DFT results

| compound | symmetry | system | functional | result |
|---|---|---|---|---|
| Ti(IO3)4 | P-1 | at 300 K | r2SCAN+rVV10 | κ_lat 1.7 W m-1 K-1; monoisotopic lattice thermal conductivity 1.7 W m-1 K-1; lattice thermal conductivity at a grain size of 100 nm 1.5 W m-1 K-1; lattice thermal diffusivity 0.77 mm²/s; isochoric volumetric heat capacity 2.18 MJ/(m³ K); heat-capacity-weighted anharmonic linewidth (% of frequency) 4.8 |
| hexagonal Y3CuSiSe7 | No. 173 | T/K = 600 | r2SCAN meta-GGA | κ_lat 0.83 W m-1 K-1; monoisotopic lattice thermal conductivity 0.84 W m-1 K-1; lattice thermal conductivity at a grain size of 100 nm 0.75 W m-1 K-1; lattice thermal diffusivity 0.47 mm²/s; isochoric volumetric heat capacity 1.76 MJ/(m³ K); heat-capacity-weighted anharmonic linewidth (% of frequency) 6.0 |
| monoclinic BaAgBiS3 | No. 11 | T/K = 300 | r2SCAN+rVV10 | κ_lat (a axis) 0.79 W m-1 K-1; lattice thermal conductivity along the b axis 1.4 W m-1 K-1; κL along c 0.89 W m-1 K-1 |
| KSmF4 | Pnma | at 300 K | r2SCAN meta-GGA | κ_lat 2.9 W m-1 K-1; monoisotopic lattice thermal conductivity 2.9 W m-1 K-1; lattice thermal conductivity at a grain size of 100 nm 2.3 W m-1 K-1; lattice thermal diffusivity 1.1 mm²/s; isochoric volumetric heat capacity 2.53 MJ/(m³ K); heat-capacity-weighted anharmonic linewidth (% of frequency) 3.1 |